Within HSE06, NaAg₂F₆ [P1, #1] is found to have a magnetic moment per formula unit of 1.00 μB.
Na₂PtS₂ [Cmc2₁, #36] was studied in HSEsol, where its magnetic moment per formula unit equals 0.00 μB.
Within LDA, Ba₂GaFeO₄F₂ [I4/mmm, #139] (remark: another spin order may be lower) is found to have a magnetic moment per formula unit of 4.30 μB.
Ce₂CoIn₈ [P4/mmm, #123] was studied in PBE, where its magnetic moment per formula unit equals 0.00 μB.
Within r2SCAN, HfNiAl [P6̄2m, #189] is found to have a magnetic moment per formula unit of 0.00 μB.
LiAuO₂ [C2/m, #12] was studied in r2SCAN, where its magnetic moment per formula unit equals 0.00 μB.
ScWC₂ [P6₃/mmc, #194] was studied in r2SCAN, where its magnetic moment per formula unit equals 0.00 μB.
Mo₂RuNiSi₂ [F4̄3m, #216] was studied in optPBE-vdW (remark: another spin order may be lower), where its magnetic moment per formula unit equals 0.79 μB.